DFT results

Task: estimate the DFT (r2SCAN) result for SrCa2Pd7Pt2 in R-3m.
Answer: field gradient Vzz (Sr) 8.98 ×10²¹ V/m², field gradient's asymmetry (Sr) 0.00, quadrupole coupling size (Sr) 66.2 MHz, highest NQR line (Sr) 11.0 MHz, field gradient Vzz (Ca) 0.56 ×10²¹ V/m² and field gradient's asymmetry (Ca) 0.00

Task: estimate the r2SCAN+rVV10 result for monolayer ZrSeS stacked on monolayer PtSeS.
Answer: binding energy 14.12 meV/Å², spacing 3.283 Å and interface dipole -0.014 eV

Task: estimate the DFT (r2SCAN) result for AgBiGe2O6 in C2/c.
Answer: energy above hull 61 meV/atom, cohesive energy 4.40 eV/atom, density 6.44 g/cm³ and formation energy with spin-orbit coupling -1.352 eV/atom

Task: estimate the r2SCAN with HSE06 band edges result for S replacing N (SN) in Ba(N3)2 in P21/m (2e site (0.78, 0.25, 0.58)) (remark: further charges may be stable).
Answer: zero phonon line (hole capture at charge -1) 2.72 eV, relaxation energy (hole capture at charge -1) 0.96 eV, mean phonon energy (hole capture at charge -1) 68 meV, emission peak if radiative (hole capture at charge -1) 1.77 eV and emission width at 300 K (hole capture at charge -1) 0.65 eV

Task: estimate the r2SCAN+rVV10 result for indium phosphide (110) with an InGaAs2(100) [zincblende (110)] overlayer.
Answer: work of separation 1.64 J/m², shortest distance across 2.37 Å and interface dipole 0.0937 eV

Q: What does r2SCAN+U give for CuPt2RhO6 in Cmmm?
A: The permittivity at 633 nm (ε1) is 8.9 and the permittivity at 633 nm (ε2) is 6.5.

Q: What does r2SCAN+rVV10 give for a-Si0.52Y0.21Mg0.17Al0.1O1.218N0.305 (remark: a learned potential made the glass)?
A: The density is 3.44 g/cm³.

Task: estimate the DFT (r2SCAN) result for ScTi2P in Cmcm.
Answer: interband ε2 (0.5 eV) 37, interband ε2 (0.75 eV) 38, interband ε2 (1 eV) 36, interband ε2 (1.25 eV) 31, interband ε2 (1.5 eV) 24 and interband ε2 (2 eV) 16

Task: estimate the DFT (r2SCAN) result for Mg18Zn8WO27 in R-3m (remark: the magnetic order is undecided).
Answer: largest atomic moment 1.47 μB, magnetisation 0.07 T, size of the spin polarisation at Fermi level 2 % and lead of parallel spins over the best other order 0.0 meV per magnetic atom

Q: What does HSE06 with spin–orbit coupling give for holes in the valence band of Bi2OSe2 in Cmc21?
A: The Seebeck coefficient at 300 K (doping 1e+18 per cm³) is 462 μV/K, the Seebeck coefficient at 300 K (doping 1e+19 per cm³) is 272 μV/K, the Seebeck coefficient at 300 K (doping 1e+20 per cm³) is 115 μV/K and the Seebeck coefficient at 300 K (doping 1e+21 per cm³) is 48 μV/K.

Q: What does r2SCAN+rVV10 give for K6OS2 in P21/c?
A: The electrons per atom (filled shells, K 3p) is 6.0, the band centre from the valence band top (filled shells, K 3p) is -13.65 eV, the electrons per atom (filled shells, O 2p) is 5.4, the band centre from the valence band top (filled shells, O 2p) is -0.14 eV, the electrons per atom (filled shells, S 3p) is 5.3 and the band centre from the valence band top (filled shells, S 3p) is -0.98 eV.

Task: estimate the DFT (r2SCAN) result for Rb2K3IrO6 in C2/m.
Answer: energy above hull 13 meV/atom, cohesive energy 3.66 eV/atom, density 4.47 g/cm³, formation energy with spin-orbit coupling -1.323 eV/atom and cohesive energy with spin-orbit coupling 3.61 eV/atom

Q: What does DFT (r2SCAN) give for Si3Ge7 in I-4m2 (under uniaxial strain of +2.4% in the [100] direction, other dimensions fixed)?
A: The calculated smallest direct gap is 0.380 eV.

Task: estimate the r2SCAN with spin–orbit coupling result for mobile electrons in AgAlSnTe4 in I-4 (remark: The undoped crystal's own electrons and holes change the coefficient by 10 μV/K or more up to 10¹⁹ per cm³ at 900 K, and the second set's often at heavier doping and lower temperature too. Those values hang on the gap, and on giving electrons and holes the same relaxation time. r2SCAN usually makes a gap too narrow. HSE06 gives these bands a gap of 0.96 eV).
Answer: highest power factor over relaxation time (with a coefficient of at least 100 microvolt per K, 300 K) 2.5 ×10¹⁰ W/(m K² s), highest power factor over relaxation time (with a coefficient of at least 100 microvolt per K, 600 K) 7.1 ×10¹⁰ W/(m K² s) and highest power factor over relaxation time (with a coefficient of at least 100 microvolt per K, 900 K) 21 ×10¹⁰ W/(m K² s)

Task: estimate the DFT (r2SCAN) result for Nb6PtGa in I4/mmm.
Answer: plasma frequency 3.73 eV, rms Fermi velocity 3.34 ×10⁵ m/s, resistivity times mean free path 12.8 ×10⁻¹⁶ Ω m², lowest plasma frequency 3.48 eV, highest plasma frequency 3.86 eV and resistivity times mean free path along best axis 12.0 ×10⁻¹⁶ Ω m²

Q: What does DFT (PBEsol) give for B1 GaN (-3% (111) biaxial strain)?
A: The lowest optical phonon at the zone centre (negative if imaginary) is 301.3 cm⁻¹.

Experiment gives Li2S (Fm-3m) a = 5.72 Å (anti-fluorite, 298 K).
Task: estimate the DFT (r2SCAN) result for antifluorite Li2S.
Answer: lattice constant a 5.697 Å

Task: estimate the r2SCAN with spin–orbit coupling result for holes in the valence band of In2TeSe in P-6m2 (remark: The undoped crystal's own electrons and holes change the coefficient by 10 μV/K or more up to 10¹⁸ per cm³ at 600 K and up to 10¹⁹ at 900 K, and the second set's often at heavier doping and lower temperature too. Those values, of which some even have their sign reversed, hang on the gap, and on giving electrons and holes the same relaxation time. r2SCAN usually makes a gap too narrow. HSE06 gives these bands a gap of 0.59 eV).
Answer: Seebeck coefficient at 600 K (doping 1e+18 per cm³) 305 μV/K, Seebeck coefficient at 600 K (doping 1e+19 per cm³) 272 μV/K and Seebeck coefficient at 600 K (doping 1e+20 per cm³) 110 μV/K

Experimentally, Xe (solid) has a band gap of 9.28 eV (Wannier exciton series limit, exciton absorption spectra).
Task: estimate the DD-RSH-CAM result for Xe in Fm-3m (initial symmetry R-3m).
Answer: calculated band gap 10.31 eV

Task: estimate the r2SCAN with HSE06 band edges result for interstitial O (O_i) in SrCa4O5 in C2/m (defect formation energy minimized over growth conditions).
Answer: formation energy with Fermi level in mid gap 1.99 eV

Q: What does r2SCAN+rVV10 give for wurtzite MgTe in P63mc?
A: The mean on site force constant (Mg) is 79 N/m and the mean on site force constant (Te) is 93 N/m.

Q: What does DFT (r2SCAN) give for Ba3ScRhO6 in R-3c (temp. 600 K)?
A: The median speed (heat carriers along the best direction) is 2.3 km/s and the median lifetime (heat carriers along the best direction) is 2.8 ps.

In experiments on In0.5Ga1.5O3 (alloy), the band gap is 4.55 eV (PLD film).
Q: What does hybrid DFT (HSE06) give for a random substitutional alloy of (InxGa1−x)2O3 (x = 0.25) in R-3c?
A: The calculated band gap is 3.82 eV.

Task: estimate the DFT (r2SCAN) result for Zn4O3S in I-42m (at a pressure of 8 GPa).
Answer: calculated smallest direct gap 1.429 eV